HSE06 + spin-orbit coupling gives electrons in BaSb in P-62m a thermopower at 300 K for a doping level of 1e+18 cm⁻³ of -416 μV K⁻¹, a thermopower at 300 K for a doping level of 1e+19 cm⁻³ of -228 μV K⁻¹, a thermopower at 300 K for a doping level of 1e+20 cm⁻³ of -94 μV K⁻¹ and a thermopower at 300 K for a doping level of 1e+21 cm⁻³ of -46 μV K⁻¹.
r²SCAN predicts that ZnPtY2 in Fm-3m has an Im ε_inter at ħω = 0.5 eV of 136, an Im ε_inter at ħω = 0.75 eV of 61, an Im ε_inter at ħω = 1 eV of 24, an Im ε_inter at ħω = 1.25 eV of 11, an Im ε_inter at ħω = 1.5 eV of 6.5 and an Im ε_inter at ħω = 2 eV of 6.7.
r²SCAN predicts that Ni3Ir in C2/m has a second-order elastic constant C46 of 27.5 GPa.
HSE06 gives NbHf3C4 in Pm-3m a softest optical mode frequency at q = 0 (negative if unstable) of 162.8 cm-1.
r²SCAN+rVV10 predicts that the (111) face of Hg8Cu16AgSi7Te24S8 in Cm has a surface energy of 0.47 J/m².
r²SCAN+rVV10 with HSE06 band edges predicts that the YN (100) [Fm-3m]/BaGeF6 (11-20) [R-3m] interface has a valence band lineup (YN measured from BaGeF6) of 6.67 eV and a conduction band lineup (YN measured from BaGeF6) of -0.82 eV.
r²SCAN gives Al5CuNi2Ti2 in P4/mbm a titanium 3d density of states at the Fermi energy per eV per titanium atom of 0.85, a nickel 3d density of states at the Fermi energy per eV per nickel atom of 0.23, a copper 3d density of states at the Fermi energy per eV per copper atom of 0.052 and an aluminum 3p density of states at the Fermi energy per eV per aluminum atom of 0.15.
HSE06 predicts that FeCoP2O7 in P1 has a calculated minimum direct energy gap of 3.76 eV.
r²SCAN+rVV10 gives I-42d MgGeP2(100) on I-42d MgSiAs2(100), fit 2 a shortest interatomic distance across the interface of 2.34 Å.
r²SCAN+rVV10 predicts that C12H12N2Te2 in P-1 has a principal EFG component Vzz at the N site of -8.60 ×10²¹ V/m², a (Vxx − Vyy)/Vzz at the N site of 0.13, an absolute value of eQV_zz/h at the nitrogen nucleus of 4.25 MHz, a position of the highest-frequency peak in the nitrogen NQR spectrum of 3.33 MHz, a principal EFG component Vzz at the Te site of -84.6 ×10²¹ V/m² and a (Vxx − Vyy)/Vzz at the Te site of 0.59.
r²SCAN predicts that ZnSeO4·H2O in C2/c has a second-order elastic constant C44 of 22.3 GPa, a second-order elastic constant C55 of 34.3 GPa, a second-order elastic constant C66 of 18.5 GPa, a second-order elastic constant C15 of -22.5 GPa, a second-order elastic constant C25 of -9.5 GPa and a second-order elastic constant C35 of -11.9 GPa.
r²SCAN gives RuNi2Ta in P4/mmm a Ta atomic magnetic moment μ(Ta) of -0.05 μ_B, a Ni atomic magnetic moment μ(Ni) of 0.27 μ_B and a Ru atomic magnetic moment μ(Ru) of 0.14 μ_B.